Computed values

According to r2SCAN+D3(BJ), Zn2CdS2Se (space group No. 119) (at 1 GPa) has a calculated smallest direct gap of 1.865 eV.
According to HSE, SrAg2F8 (space group I422) has a calculated smallest direct gap of 3.898 eV and a median energy of the optical transitions of 6.579 eV.